First-principles data

Formula & Space group & Theory & Spin polarization of the current (negative for minority spin) [%] & Smallest principal plasma frequency [eV] & Plasma frequency maximized over polarization directions [eV] & Product of bulk resistivity and electron mean free path [10⁻¹⁶ Ω m²] & ρλ along the best axis [10⁻¹⁶ Ω m²] & Highest ρλ among the transport axes [10⁻¹⁶ Ω m²] \\
\hline
ZrLu$_{3}$N$_{4}$ & #194 & r²SCAN & 0.00 & 0.38 & 0.47 & 372.9 & 332.7 & 491.9 \\